{"compound": "SnRhTe", "space_group": "No. 14", "system": "negative charge carriers (e⁻)", "method": "r2SCAN + SOC", "remark": "The undoped crystal's own electrons and holes change the coefficient by 10 μV/K or more up to 10¹⁸ per cm³ at 300 K, up to 10¹⁹ at 600 K and up to 10²⁰ at 900 K, and the second set's often at heavier doping and lower temperature too. Those values, of which some even have their sign reversed, hang on the gap, and on giving electrons and holes the same relaxation time. r2SCAN usually makes a gap too narrow. HSE06 gives these bands a gap of 0.49 eV", "(S²σ/τ)_max at T = 300 K [×10¹⁰ W/(m K² s)]": 19, "(S²σ/τ)_max at T = 600 K [×10¹⁰ W/(m K² s)]": 52, "(S²σ/τ)_max at T = 900 K [×10¹⁰ W/(m K² s)]": 77}
{"compound": "Ti3Si", "space_group": "P42/n", "system": "(100) surface", "method": "r2SCAN", "surface energy γ [J/m^2]": 2.08}
{"compound": "Al4Ag2Ba3", "space_group": "No. 12", "method": "r2SCAN", "mean atoms-in-molecules (AIM) charge on Ba [e]": 1.16, "mean atoms-in-molecules (AIM) charge on Ag [e]": -1.28, "mean atoms-in-molecules (AIM) charge on Al [e]": -0.23}
{"compound": "Cr4OF11", "space_group": "No. 5", "system": "T = 300 K", "method": "r2SCAN+U", "κ_lat (a axis) [W/mK]": 16, "b-direction phonon thermal conductivity k_ph [W/mK]": 12, "lattice part of the thermal conductivity along c [W/mK]": 12}
{"compound": "URb2Si4O12(010) surface", "space_group": "No. 2", "method": "HSE06, as a correction to r2SCAN+rVV10", "surface ionisation potential at the HSE06 level [eV]": 7.38, "surface electron affinity χ calculated with HSE06 [eV]": 2.54}
{"compound": "GaInAl2Mn4", "space_group": "No. 123", "system": "superlattice, 2/2 stacking", "method": "PBEsol", "V/N [Å³/atom]": 13.6}
{"compound": "α-TiNI", "system": "T = 300 K", "method": "r2SCAN+rVV10", "median group velocity of heat-carrying phonons along the direction of highest thermal conductivity [km s⁻¹]": 2.1, "median lifetime of the phonons responsible for heat conduction along the easiest heat-flow direction [ps]": 14}
{"compound": "Al8PdY2", "space_group": "No. 123", "method": "r2SCAN", "volume-normalized absorption cross section of a small nanosphere in water (400–700 nm) [μm²/μm³]": 10, "volume-normalized absorption cross section of a small nanosphere in water (700–1350 nm) [μm²/μm³]": 5.2}
{"compound": "CuNaPO4", "space_group": "No. 19", "method": "r2SCAN and HSE06", "total (electronic + ionic) dielectric constant": 6.7}
{"compound": "olivine Co2SiO4", "method": "LDA", "elastic tensor component C33 [GPa]": 292, "elastic tensor component C44 [GPa]": 66.4, "elastic tensor component C66 [GPa]": 46.6}
{"compound": "CdRa3Ge2O8", "space_group": "No. 164", "method": "r2SCAN", "m_e* [mₑ]": 0.33}
{"compound": "CaTiF6", "space_group": "C2/m", "method": "r2SCAN shifted to the HSE06 gap", "optical absorption edge at 1 μm⁻¹ (direct transitions only) [eV]": 7.21, "calculated absorption onset relative to the band gap [eV]": 0.13, "optical absorption edge at 10 μm⁻¹ (direct transitions only) [eV]": 7.59, "direct absorption coefficient at 589 nm [per μm]": 0.00, "ideal PCE at 0.5 μm absorber thickness (direct transitions only) [%]": 0.0}